Calculations on the (010) surface of CsOsNO3 (Pnma) (10.9 Å film) with DFT (PBEsol) yield a surface ionisation energy of 6.9 eV.
Calculations on a-Si0.93Zr0.07O2 with r2SCAN+rVV10 (remark: a learned potential made the glass; this method failed its lab check; its conductivities tend to be low) yield a κAF at 100 K of 0.446 W m⁻¹ K⁻¹, a κAF at 150 K of 0.612 W m⁻¹ K⁻¹, a κAF at 200 K of 0.727 W m⁻¹ K⁻¹, a κAF at 250 K of 0.811 W m⁻¹ K⁻¹, a κAF at 400 K of 0.961 W m⁻¹ K⁻¹ and a κAF at 500 K of 1.02 W m⁻¹ K⁻¹.